Computed values

At the r²SCAN+rVV10 level, Cs2HgGaI3 (Immm) shows a n(Cs 5p) per atom summed over filled states of 6.0, a DOS-weighted average of E − E_F over occupied Cs 5p states of -9.40 eV, a n(Hg 5d) per atom summed over filled states of 9.9, a DOS-weighted average of E − E_F over occupied Hg 5d states of -7.65 eV, a n(Ga 4s) per atom summed over filled states of 1.7 and a DOS-weighted average of E − E_F over occupied Ga 4s states of -5.74 eV.
According to r²SCAN+rVV10, BaMnSe2 (P2_1/c, No. 14) (at T = 300 K) has a lattice thermal conductivity along the a axis within a single 100 nm grain of 0.90 W/(m K), a phonon thermal conductivity in the b direction inside one 100 nm grain of 1.3 W/(m K) and a lattice thermal conductivity along the c axis within a single 100 nm grain of 1.3 W/(m K).
According to r²SCAN+U, YCr2O6 (P-31m) has an absorption cross section per particle volume (C_abs/V) for a small sphere immersed in water, 400 to 700 nm of 10 μm²/μm³ and an absorption cross section per particle volume (C_abs/V) for a small sphere immersed in water, 700 to 1350 nm of 13 μm²/μm³.
According to r²SCAN+rVV10 shifted to the HSE06 gap, Ca3BiP (Pnma, No. 62) has an index of refraction along a at a wavelength of 589 nm of 4.07, a real part of the refractive index for E ∥ b at 589 nm of 3.97 and an index of refraction along c at a wavelength of 589 nm of 3.92.
At the r2SCAN level, Ru6Al5Si (Cmmm) shows an elastic constant C11 of 404 GPa, an elastic constant C12 of 135 GPa, an elastic constant C13 of 160 GPa, an elastic constant C22 of 404 GPa, an elastic constant C23 of 157 GPa and an elastic constant C33 of 378 GPa.
At the r²SCAN+SOC level, HfZrBi (I4/mmm) shows a volume of 24 Å^3/atom.
At the r²SCAN+rVV10 level, amorphous (Al2O3)0.8(Sc2O3)0.12(La2O3)0.08 (remark: a learned potential made the glass; this method failed its lab check; its conductivities tend to be low) shows an Allen-Feldman thermal conductivity at 300 K of 1.21 W/(m K) and an α(300 K) of 0.516 mm²/s.
According to r²SCAN+rVV10, magnesium bromide/hafnium disulfide bilayer has an interlayer binding energy of 11.0 meV/Å^2, a d_interlayer of 3.44 Å and an interface dipole (ID) of -0.0792 eV.
At the r2SCAN level, SrMgF4 (Cmc21) shows an ε_∞ of 2.11.
At the r2SCAN level, La4ZnGaO (Cmcm) shows an imaginary part of the dielectric constant due to interband transitions at 3 eV of 8.6 and an imaginary part of the dielectric constant due to interband transitions at 5 eV of 4.3.
According to HSE06, the (001) surface of Sr8RhSi2O14 (C2) (ending in SrO over O, from the bulk band edges) has an E_vac − E_VBM of 4.4 eV.
According to MACE-MPA-0 (machine-learned potential), Ba4C2N4Br2ICl (P1, No. 1) has a volume of 28 Å^3/atom.
According to r²SCAN+rVV10, ScSe5 (Cmcm, No. 63) has a partial DOS of Sc 3d states at E_F per eV and Sc atom of 0.13 and a partial DOS of Se 4p states at E_F per eV and Se atom of 0.23.
At the r²SCAN+rVV10 level, Ba2SiSe4 (P2_1/m, No. 11) shows an elastic constant C44 of 20.0 GPa, an elastic constant C55 of 22.1 GPa, an elastic constant C66 of 11.6 GPa, an elastic constant C15 of -15.5 GPa, an elastic constant C25 of 0.7 GPa and an elastic constant C35 of 2.0 GPa.
At the PBEsol level, wurtsalt ZnZrN2 (at 10 GPa) (remark: without LO-TO splitting) shows a maximum zone-center phonon frequency (no LO-TO splitting) of 726 cm^-1.
According to r2SCAN, MgInGaS4 (I-4, No. 82) (at T = 300 K) has a lattice thermal conductivity (κ_l) along [100] of 7.7 W/(m K), a lattice thermal conductivity along the b axis of 7.7 W/(m K) and a c-axis lattice thermal conductivity of 9.2 W/(m K).
At the r²SCAN+U level, Sr2CuNpO6 (C2/m) shows a Cu-projected spin moment magnitude from a calculation with spin-orbit coupling of 0.67 Bohr magnetons and a Np-projected spin moment magnitude from a calculation with spin-orbit coupling of 0.98 Bohr magnetons.
At the r²SCAN, with independent particles level, MgNb2N3 (P6_322, No. 182) shows a film k at 248 nm of 1.68 and a refractive index n of the film at 248 nm of 2.65.
At the r2SCAN level, MgVSn4 (I4/mcm, No. 140) shows a shortest Mg–V bond length of 2.90 Å and a shortest V–Sn bond length of 2.91 Å.
At the r²SCAN+rVV10 level, Zn3AsI3 (Pm, No. 6) shows an average atomic basin volume of zinc from Bader analysis of 16.5 Å^3, an average atomic basin volume of arsenic from Bader analysis of 30.6 Å^3 and an average atomic basin volume of iodine from Bader analysis of 44.1 Å^3.
According to rev-vdW-DF2, InGaSe3 (R3m) has a ΔE_f of -0.5 eV/atom.
At the MS0 level, neutral antisite As on the In sublattice (site 8 of 8) in In8PAs3Sb4 (Pm, No. 6) (32-atom supercell, referenced to the pure elements) (remark: doubtful: it includes the strain energy of another functional's geometry) shows an E_f of 1.5 eV.
At the r2SCAN level, MgZnPdO4 (Imma, No. 74) shows a gravimetric heat capacity at constant volume (298 K) of 0.493 kJ/(kg K).
According to r²SCAN+rVV10, gallium selenide (0001) [P6_3/mmc] covered by BaAgSb(10-12), fit 2 has a work of separation (WoS) of 0.363 J/m^2, a shortest nearest-neighbour distance across the interface of 2.98 Å and a dipole-induced potential shift at the interface of -0.241 eV.